DFT results

Task: estimate the DFT-PBEsol result for PdNiGe₂ [Pmn2₁].
Answer: unit-cell volume 116.4 Å³, number of atoms in the cell 8 and volume per atom 14.55 Å³

Task: estimate the DFT (r2SCAN) result for Hf₈C₅ [R3̄m].
Answer: unit-cell volume (hexagonal axes) 591.4 Å³ and number of formula units Z 3

Q: What does r2SCAN+rVV10 give for C16H17NO4S2 [P-1]?
A: The unit-cell volume is 741.6 Å³ and the number of formula units Z is 2.

Task: estimate the r2SCAN+rVV10 result for PtK₂Te₃ [C2/m].
Answer: unit-cell volume (Z = 4) 771.6 Å³ and volume per atom 32.15 Å³

Q: What does rev-vdW-DF2 give for lead monoxide [P6₃mc]?
A: The unit-cell volume (Z = 4) is 158.0 Å³.

Q: What does OFR2 give for Cu₄Pd [I4/m]?
A: The unit-cell volume is 120.7 Å³ and the number of formula units Z is 2.

Task: estimate the DFT (r2SCAN) result for ZrNbCN [P4/mmm].
Answer: unit-cell volume 46.80 Å³, number of formula units Z 1 and volume per atom 11.70 Å³

Q: What does DFT (r2SCAN) give for Cu₁₄PdSi [Amm2]?
A: The unit-cell volume is 375.4 Å³ and the number of atoms in the cell is 32.

Q: What does DFT (r2SCAN) give for Au8InSb4 [P-1]?
A: The unit-cell volume is 290.7 Å³, the number of atoms in the cell is 13 and the volume per atom is 22.36 Å³.

Task: estimate the hybrid DFT (HSE06) result for Co₂TbSi₂ [I4/mmm].
Answer: unit-cell volume (10 atoms) 143.7 Å³

Q: What does PET-OMAD-S (machine-learned potential) give for Cu3In2 [Cmce]?
A: The unit-cell volume is 318.1 Å³, the number of atoms in the cell is 20 and the volume per atom is 15.91 Å³.

Q: What does DFT (r2SCAN) give for ZnHfGe [I4/mmm]?
A: The unit-cell volume is 203.0 Å³ and the number of atoms in the cell is 12.

Task: estimate the MACE-MPA-0 (machine-learned potential) result for Pb₂NaRbAs₂ [P3m1].
Answer: unit-cell volume 201.0 Å³, number of formula units Z 1 and volume per atom 33.50 Å³

Q: What does DFT-PBEsol give for AlIr₂Sc [Fm3̄m]?
A: The unit-cell volume is 235.2 Å³ and the number of atoms in the cell is 16.

Q: What does DFT (r2SCAN) give for Al₃Li₂ [I4₁/amd]?
A: The unit-cell volume is 364.4 Å³ and the number of atoms in the cell is 20.

Q: What does DFT (r2SCAN) give for RuFeNb₆ [Pm3̄]?
A: The unit-cell volume (8 atoms) is 132.4 Å³.

Task: estimate the BEEF-vdW result for h-YMO [P6₃cm].
Answer: unit-cell volume (30 atoms) 383.1 Å³

Task: estimate the PET-OMAD-S (machine-learned potential) result for 2H-gallium(III) phosphide.
Answer: unit-cell volume 80.43 Å³ and number of formula units Z 2

Task: estimate the DFT-PBEsol result for Ca₃MgSr₂Ba₆ [Imm2].
Answer: unit-cell volume 1154 Å³, number of atoms in the cell 24 and volume per atom 48.10 Å³

Task: estimate the MACE-MPA-0 (machine-learned potential) result for Zr2TiN3 [Immm].
Answer: unit-cell volume 137.5 Å³ and number of formula units Z 2

Task: estimate the r2SCAN+rVV10 result for SnCdAg₂Se₄ [Pmn2₁].
Answer: unit-cell volume (Z = 2) 439.8 Å³ and volume per atom 27.49 Å³

Q: What does DFT-PBEsol give for LiSbTe₂ [P3̄m1]?
A: The unit-cell volume is 109.8 Å³ and the number of atoms in the cell is 4.

Q: What does DFT (r2SCAN) give for Mo₃CrC₂N₂ [P3m1]?
A: The unit-cell volume is 77.34 Å³ and the number of atoms in the cell is 8.

Task: estimate the vdW-DF-cx result for PdCuHf₂ [Fm3̄m].
Answer: unit-cell volume (Z = 4) 274.0 Å³ and volume per atom 17.12 Å³

Task: estimate the BEEF-vdW result for KAlTe2 [I4/mcm].
Answer: unit-cell volume (Z = 4) 546.3 Å³

Q: What does r2SCAN+rVV10 give for Pb₃Se₄ [C2/m]?
A: The unit-cell volume (Z = 2) is 410.5 Å³ and the volume per atom is 29.32 Å³.

Q: What does DFT (r2SCAN) give for HgBi₂Se₂Cl₄ [P2₁/c]?
A: The unit-cell volume (18 atoms) is 491.2 Å³ and the volume per atom is 27.29 Å³.

Q: What does DFT (r2SCAN) give for MoCsN₂ [Fd3̄m]?
A: The unit-cell volume (Z = 8) is 657.0 Å³.

Q: What does SCAN+rVV10 give for TiMoN [P4/mmm]?
A: The unit-cell volume is 35.77 Å³, the number of atoms in the cell is 3 and the volume per atom is 11.92 Å³.

Task: estimate the WC result for galena (PbS) [Fm-3m].
Answer: unit-cell volume 205.5 Å³ and number of atoms in the cell 8

Task: estimate the HSE06+D3(BJ) result for InAsS3 [Cmc21].
Answer: unit-cell volume (20 atoms) 414.4 Å³

Task: estimate the SevenNet-0 (machine-learned potential) result for NbZrBa₂O₆ [P4/mmm].
Answer: unit-cell volume 148.7 Å³ and number of atoms in the cell 10